First-principles data

Formula & Space group & Method & Unit cell volume (32 atoms) [Å³] \\
\hline
monoclinic GdInCl₆ & C2/c & MACE-MPA-0+D3(BJ) (machine-learned potential) & 928.9 \\